Q: What does r2SCAN+rVV10 give for amorphous Zn0.39Sn0.31Mg0.3O1.31 (remark: a learned potential made the glass)?
A: The ρ is 5.437 g/cm³, the elastic modulus (E) is 123.375 GPa, the mean number of nearest neighbours around a cation is 5.027, the average bond length is 2.037 Å and the formation energy E_f is -1.999 eV/atom.

Experiment gives BaAl2Si2O8 (P21/c) a density of 3.29 g/cm³ (paracelsian, natural mineral, 92 mol% BaAl2Si2O8).
Q: What does r2SCAN give for barium aluminum silicate [P21/c, no. 14]?
A: The mass density is 3.33 g/cm³, the formation energy with respect to competing phases is -51 meV/atom and the E_coh per atom is 6.45 eV/atom.

Task: estimate the r2SCAN result for Co2ZrLaSi2 [P-3m1, no. 164].
Answer: mass density 6.324 g/cm³, nearest-neighbor distance averaged over all atoms 2.588 Å, lattice parameter a 4.148 Å, cell length c 7.121 Å and ⟨d⟩ from the Si site to its 4 NNs 2.458 Å

Task: estimate the r2SCAN result for La2GeSi3 [Pmm2, no. 25].
Answer: mass density 5.38 g/cm³

Q: What does r2SCAN give for a random alloy of Mg0.625Cu0.375O [Fm-3m] (remark: The cell didn't keep the structure that is given, since it was strained by 6%, so its values are those of a distorted form)?
A: The mass density is 4.84 g/cm³.

Task: estimate the r2SCAN+rVV10 result for Pb23HgO24 [Amm2].
Answer: mass density 9.37 g/cm³, formation energy with respect to competing phases 19 meV/atom and E_coh per atom 4.14 eV/atom

Task: estimate the r2SCAN result for V2Al2BaO8 [P-3, no. 147].
Answer: mass density 3.350 g/cm³, nearest-neighbor distance averaged over all atoms 1.826 Å, lattice parameter a 5.509 Å, cell length c 7.944 Å and ⟨d⟩ from the V site to its 4 NNs 1.787 Å

Task: estimate the r2SCAN result for ZnPdCe [Pnma, no. 62].
Answer: mass density 8.32 g/cm³

Q: What does r2SCAN give for Al3Ni2CoSi4 [I4/mmm, no. 139]?
A: The mass density is 4.67 g/cm³, the formation energy with respect to competing phases is 85 meV/atom, the E_coh per atom is 4.71 eV/atom and the electronic density of states at the Fermi level N(EF) is 0.21 per eV per atom.

Q: What does r2SCAN give for Nb2V3Zn [Amm2]?
A: The mass density is 7.429 g/cm³, the nearest-neighbor distance averaged over all atoms is 2.561 Å, the lattice parameter a is 3.158 Å, the unit cell dimension b is 4.513 Å, the cell length c is 12.67 Å and the average distance between V and its 8 nearest neighbours is 2.670 Å.

Task: estimate the r2SCAN+rVV10 result for amorphous In61Al39 oxide (remark: a learned potential made the glass).
Answer: ρ 5.58 g/cm³

Task: estimate the r2SCAN result for Mn2NiSn3 [Cmmm].
Answer: mass density 7.61 g/cm³

Task: estimate the r2SCAN+rVV10 result for amorphous As31Te53Se16 (remark: a learned potential made the glass).
Answer: ρ 5.300 g/cm³, elastic modulus (E) 18.709 GPa, CN_avg 2.433, average bond length 2.649 Å and formation energy E_f 0.086 eV/atom

Task: estimate the r2SCAN result for Zn2Ag6Si [P-62m, no. 189].
Answer: mass density 9.21 g/cm³, formation energy with respect to competing phases 66 meV/atom, E_coh per atom 2.72 eV/atom and electronic density of states at the Fermi level N(EF) 0.22 per eV per atom

Task: estimate the r2SCAN+rVV10 result for Pb4Sb3 [R-3m, no. 166].
Answer: mass density 8.77 g/cm³, formation energy with respect to competing phases 11 meV/atom, E_coh per atom 3.00 eV/atom and electronic density of states at the Fermi level N(EF) 0.35 per eV per atom

Q: What does PBEsol give for NbV [Fd-3m, no. 227]?
A: The mass density is 7.811 g/cm³, the nearest-neighbor distance averaged over all atoms is 2.708 Å, the lattice parameter a is 6.254 Å and the ⟨d⟩ from the V site to its 8 NNs is 2.708 Å.

Task: estimate the r2SCAN result for Au3InO6 [C2/m].
Answer: mass density 9.73 g/cm³, formation energy with respect to competing phases -32 meV/atom and E_coh per atom 3.57 eV/atom

In experiments on Al3Mg3N5 (hexagonal), the density is 3.05 g/cm³.
Q: What does r2SCAN give for Al3Mg3N5 [R3m, no. 160]?
A: The mass density is 3.02 g/cm³, the formation energy with respect to competing phases is 70 meV/atom and the E_coh per atom is 4.86 eV/atom.

Q: What does r2SCAN+rVV10 give for In4HgTe2Se [Cm, no. 8]?
A: The mass density is 6.14 g/cm³, the formation energy with respect to competing phases is 118 meV/atom and the E_coh per atom is 2.65 eV/atom.

Task: estimate the r2SCAN result for amorphous Fe0.63B0.19Si0.18 (remark: a learned potential made the glass).
Answer: ρ 6.668 g/cm³, CN_avg 11.775, average bond length 2.457 Å and formation energy E_f -0.056 eV/atom

Q: What does r2SCAN give for NiLa2O5 [P21/c, no. 14]?
A: The mass density is 6.99 g/cm³, the formation energy with respect to competing phases is 36 meV/atom and the E_coh per atom is 6.04 eV/atom.

Q: What does r2SCAN give for InBiO4 [P21/c, no. 14]?
A: The mass density is 8.01 g/cm³, the formation energy with respect to competing phases is 23 meV/atom and the E_coh per atom is 3.98 eV/atom.

Task: estimate the r2SCAN+rVV10 result for RhC2O5 [P-1, no. 2].
Answer: mass density 3.28 g/cm³, formation energy with respect to competing phases 63 meV/atom and E_coh per atom 5.61 eV/atom

Task: estimate the r2SCAN+rVV10 result for ZrY6CaCON6 [P4/mmm, no. 123].
Answer: mass density 5.65 g/cm³, E_coh per atom 6.63 eV/atom and electronic density of states at the Fermi level N(EF) 0.027 per eV per atom

Task: estimate the r2SCAN result for Sc5O2 [C2/c, no. 15].
Answer: mass density 3.65 g/cm³, formation energy with respect to competing phases 49 meV/atom, E_coh per atom 5.47 eV/atom and electronic density of states at the Fermi level N(EF) 0.17 per eV per atom

Q: What does r2SCAN+rVV10 give for LaAsP [P21/c]?
A: The mass density is 5.67 g/cm³, the formation energy with respect to competing phases is 24 meV/atom and the E_coh per atom is 4.86 eV/atom.

Task: estimate the r2SCAN result for NbYTlO2 [P-1, no. 2].
Answer: mass density 8.10 g/cm³, formation energy with respect to competing phases 84 meV/atom, E_coh per atom 5.96 eV/atom and electronic density of states at the Fermi level N(EF) 0.22 per eV per atom

Task: estimate the r2SCAN result for Cr5ZnSe8 [F-43m, no. 216] (remark: elastically unstable).
Answer: mass density 5.38 g/cm³

Q: What does r2SCAN+rVV10 give for Bi5Ba3 [Fdd2, no. 43]?
A: The mass density is 7.82 g/cm³, the formation energy with respect to competing phases is 2 meV/atom, the E_coh per atom is 3.33 eV/atom and the electronic density of states at the Fermi level N(EF) is 0.38 per eV per atom.

Task: estimate the r2SCAN+rVV10 result for amorphous Zr0.86Bi0.09Ti0.05O1.96 (remark: a learned potential made the glass).
Answer: ρ 5.77 g/cm³

Q: What does r2SCAN+rVV10 give for MoCoSe4 [P-3m1, no. 164]?
A: The mass density is 6.54 g/cm³, the E_coh per atom is 4.13 eV/atom and the electronic density of states at the Fermi level N(EF) is 0.319 per eV per atom.

Q: What does r2SCAN give for U5Ge4 [P63/mcm, no. 193]?
A: The mass density is 11.81 g/cm³, the formation energy with respect to competing phases is -33 meV/atom, the E_coh per atom is 5.14 eV/atom and the electronic density of states at the Fermi level N(EF) is 0.85 per eV per atom.